r2SCAN+rVV10 run on monoclinic ordered Sn3AsTe1.5Se0.5 (space group C2/m) finished: ρλ along the worst axis = 23.0 ×10⁻¹⁶ Ω m²
AM05 run on HfAg (space group P4/nmm) finished: mean atomic volume = 18.8 A^3/atom
r2SCAN+rVV10 run on triclinic C12H10Cl2N2 (space group P-1) finished: bulk modulus K = 13 GPa
r2SCAN+U run on tetragonal Li2FeF4 (space group I41/amd) finished: calculated E_g (direct) = 3.11 eV
r2SCAN+rVV10 run on orthorhombic Sc3Bi2Sb (space group Immm) finished: shear modulus = 38.7 GPa, Young's modulus = 97.6 GPa, Poisson's ratio = 0.26, D_calc = 7.12 g/cm3, hydrostatic bulk modulus = 68.0 GPa, universal anisotropy index A^U = 1.0
DFT-r2SCAN run on Y2ZnS4 (space group Pnma), (100) surface, ending in Y over 2 S, from the bulk band edges finished: E_vac − E_CBM = 3.91 eV
DFT-r2SCAN run on monoclinic Rb2Zn3O4 (space group C2/c) finished: elastic stiffness C11 = 102 GPa, elastic stiffness C12 = 36.6 GPa, elastic stiffness C13 = 38.2 GPa, elastic stiffness C22 = 98.7 GPa, elastic stiffness C23 = 56.9 GPa, elastic stiffness C33 = 117 GPa
DFT-HSE06 run on Mg2NiGa3, thin film exposing the (010) face, ca. 8 Å thick, in the ordered crystal's own setting (remark: doubtful) finished: density of states within about 0.2 eV of the Fermi energy = 0.308 states/eV per atom
r2SCAN+U+rVV10 run on KCu2TcCl8 (space group P-1) finished: occupation n_3p per K atom = 6.0, VBM-referenced center of mass of the occupied K 3p partial DOS = -12.49 eV, occupation n_3d per Cu atom = 9.6, VBM-referenced center of mass of the occupied Cu 3d partial DOS = -2.65 eV, occupation n_4d per Tc atom = 5.1, VBM-referenced center of mass of the occupied Tc 4d partial DOS = -3.31 eV
DFT-r2SCAN run on tetragonal Sc2Re3Si4 (space group P41212) finished: scandium 3d density of states at the Fermi energy per eV per scandium atom = 0.18, rhenium 5d density of states at the Fermi energy per eV per rhenium atom = 0.45, silicon 3p density of states at the Fermi energy per eV per silicon atom = 0.085
DFT-r2SCAN run on monoclinic SrCrSeO6 (space group C2) finished: bulk modulus K = 115 GPa
DFT-r2SCAN run on Y2B3C2 (space group Cmmm) finished: elastic stiffness C11 = 296 GPa, elastic stiffness C12 = -1.0 GPa, elastic stiffness C13 = 104 GPa, elastic stiffness C22 = 604 GPa, elastic stiffness C23 = 19.0 GPa, elastic stiffness C33 = 285 GPa
DFT-r2SCAN run on orthorhombic SrPdGa4 (space group Cmcm) finished: elastic stiffness C11 = 122 GPa, elastic stiffness C12 = 34.5 GPa, elastic stiffness C13 = 57.0 GPa, elastic stiffness C22 = 119 GPa, elastic stiffness C23 = 34.9 GPa, elastic stiffness C33 = 98.0 GPa
rVV10 run on monoclinic Sn2O3 (space group C2/m), under biaxial strain of +2% in the (001) plane finished: strain energy = 4.338 meV per atom, average in-plane stress (tensile positive) = 2.088 GPa
DFT-HSE06 run on triclinic Ta2Mo3S5Se5 (space group P1), Cr atom occupying a Mo lattice site (Cr_Mo) (next to 4 S and 2 Se), 1 in every 6 substituted finished: density of states within about 0.4 eV of the Fermi energy = 0.250 states/eV per atom
DFT-r2SCAN run on orthorhombic Fe2Ni3Al (space group Cmmm) finished: magnetization = 1.26 T, spin polarisation at the Fermi level = -39 %
r2SCAN+rVV10 run on Ag2ZnSnTe3S (space group Cm) finished: optical absorption per unit volume of a small spherical particle in water between 400 and 700 nm = 6.4 μm²/μm³, optical absorption per unit volume of a small spherical particle in water between 700 and 1350 nm = 2.9 μm²/μm³
HSE06 + spin-orbit coupling run on Cs2Te2 (space group Pbam), electrons finished: thermopower at 600 K for a doping level of 1e+18 cm⁻³ = -675 uV/K, thermopower at 600 K for a doping level of 1e+19 cm⁻³ = -477 uV/K, thermopower at 600 K for a doping level of 1e+20 cm⁻³ = -282 uV/K, thermopower at 600 K for a doping level of 1e+21 cm⁻³ = -108 uV/K
DFT-r2SCAN run on orthorhombic Sc4GaCBi (space group Cmcm) finished: EFG tensor eigenvalue V_zz for Bi = -15.0 ×10²¹ V/m², Bi quadrupolar asymmetry parameter η_Q = 0.21, unsigned quadrupole coupling constant (QCC) of Bi = 153 MHz, highest NQR transition frequency for Bi = 25.5 MHz
r2SCAN with HSE06 band edges run on coesite (SiO2) (space group C2/c), F on O's site, site 8f at 0.21 0.46 0.98, in the growth that favours it most finished: formation energy (E_F = E_g/2) = 1.09 eV
r2SCAN with HSE06 band edges run on hexagonal diamond Si, interstitial H (H_i), growth conditions most conducive to defect formation finished: energy of formation for net charge +1 with the electron chemical potential at the VBM = 1.78 eV, energy of formation for net charge 0 with the electron chemical potential at the VBM = 2.70 eV, energy of formation for net charge -1 with the electron chemical potential at the VBM = 2.80 eV
DFT-r2SCAN run on trigonal BaSn(SO4)2 (space group P-3) finished: position of the strongest infrared absorption band = 1042 1/cm, IR intensity of the most intense mode = 5892 km/mol, infrared intensity sum = 9738 km/mol, frequency of the highest polar LO mode = 1170 1/cm
SevenNet-l3i5 (machine-learned potential) run on rhombohedral YNiCuZn (space group R3m) finished: minimum optical phonon frequency ω_min at the Γ point (imaginary modes negative) = 75.15 1/cm
r2SCAN+U run on trigonal HfTaMoO6 (space group P-31c), absolute temperature 300 K finished: a-axis κ_ph within one 100 nm crystallite = 6.7 W/m-K, b-axis κ_ph within one 100 nm crystallite = 6.7 W/m-K, grain-interior phonon thermal conductivity parallel to c at 100 nm grain size = 4.9 W/m-K
DFT-r2SCAN run on orthorhombic YZr2Ir2In3 (space group Amm2) finished: occupation n_5s per In atom = 1.1, band center ε_5s − E_F of occupied In states = -5.93 eV, occupation n_5p per In atom = 2.2, band center ε_5p − E_F of occupied In states = -2.78 eV
DFT-r2SCAN run on orthorhombic AcTiAsO2 (space group Cmcm), absolute temperature 300 K finished: wavenumber below which modes carry 50% of the heat in a polycrystal with 100 nm grains = 87 1/cm, wavenumber below which modes carry 90% of the heat in a polycrystal with 100 nm grains = 329 1/cm
DFT-r2SCAN run on NiAs-type VP, spin polarization neglected finished: bulk modulus K = 177 GPa
r2SCAN+U shifted to the HSE06 gap run on Tl2CdNiF6 (space group Fm-3m) finished: long-wavelength index of refraction = 1.80, electronic dielectric constant = 3.25, index of refraction n for 589 nm light = 1.84, ν_d = 33, photon energy at which the direct absorption coefficient reaches 1 μm⁻¹ = 4.94 eV, calculated onset energy in excess of the band gap E_g = 0.26 eV
DFT-r2SCAN run on CsC (space group Immm) finished: calculated bandgap energy = 3.15 eV
r2SCAN+rVV10 run on triclinic C15H9NO6 (space group P-1) finished: mean atomic volume = 9.5 A^3/atom
DFT-PBEsol run on tetragonal InGa6As7 (space group I-4m2) finished: mean atomic volume = 23.4 A^3/atom
DFT-r2SCAN run on trigonal Rb3TlBe2F8 (space group P-3m1) finished: nearest-neighbour Be–F distance = 1.52 Å, nearest-neighbour Rb–F distance = 2.62 Å, nearest-neighbour Tl–F distance = 2.69 Å